formula & space group & theory & remark & result \\
\hline
bismuth oxyfluoride & R-3m & r²SCAN & - & unit cell volume (hexagonal axes) 278.1 Å³; number of formula units Z 6 \\
niobium phosphide & F-43m & PBEsol & - & unit cell volume 168.6 Å³; number of formula units Z 4 \\
AlBN2 & P-6m2 & LDA & - & volume of the conventional unit cell (Z = 1) 42.90 Å³ \\
TiMoSe2Te2 & P-6m2 & PBE+D3(BJ) & - & unit cell volume (6 atoms) 133.2 Å³; volume per atom 22.21 Å³ \\
Nb2Fe & P-3m1 & HSE12s & doubtful: a missing or small moment may come from starting with too little spin, or none & cell volume (6 atoms) 92.37 Å³; volume per atom 15.39 Å³ \\
MgHgIrCu3 & R3m & LDA & - & unit-cell volume (hexagonal axes, Z = 3) 256.1 Å³; volume per atom 14.23 Å³ \\
Cs2BiPb3 & R-3m & PBEsol & - & volume of the conventional unit cell (hexagonal axes) 663.5 Å³; number of atoms in the cell 18; volume per atom 36.86 Å³ \\
PbSi4C5 & Cm & PBEsol & - & unit cell volume (Z = 2) 231.6 Å³ \\
IrPt2Al4 & C2/m & PET-OMat-S (machine-learned potential) & - & cell volume (14 atoms) 216.6 Å³; volume per atom 15.47 Å³ \\
CdP8Te & P2 & r2SCAN+rVV10 & - & unit-cell volume 1178 Å³; number of atoms in the cell 50 \\
Ba5Si & C2/m & r²SCAN & - & unit-cell volume (Z = 2) 658.4 Å³ \\
HoBeB4 & Cmmm & r²SCAN & - & unit cell volume 223.9 Å³; number of formula units Z 4 \\